r2SCAN meta-GGA predicts that Al substituting for Si (site 4 of 4) in Sn3Si4Ge7 (Imm2) (1 in 8) has a lattice constant a of 4.085 Å, a b-axis length of 4.094 Å, a lattice parameter c of 40.95 Å, an average distance from the impurity site to the 4 nearest atoms of 2.481 Å and a change in cell volume per atom of 0.748 %.
r2SCAN meta-GGA predicts that RbZn4P3 (P4/mmm) has an average on-site force constant of Rb of 23 N/m, an average on-site force constant of Zn of 78 N/m and an average on-site force constant of P of 123 N/m.
rMS-RPBEl predicts that cubic TiPdZn2 (110) (No. 216) (8.6 Å film) has a work function of 4.16 eV.
r²SCAN+rVV10 predicts that amorphous Ge24Sb13Te63 (remark: a learned potential made the glass; this method failed its lab check; its conductivities tend to be low) has a vibrational thermal conductivity at 100 K in the Allen–Feldman model of 0.144 W/mK, a vibrational thermal conductivity at 150 K in the Allen–Feldman model of 0.150 W/mK, a vibrational thermal conductivity at 200 K in the Allen–Feldman model of 0.152 W/mK, a vibrational thermal conductivity at 250 K in the Allen–Feldman model of 0.153 W/mK, a vibrational thermal conductivity at 400 K in the Allen–Feldman model of 0.154 W/mK and a vibrational thermal conductivity at 500 K in the Allen–Feldman model of 0.154 W/mK.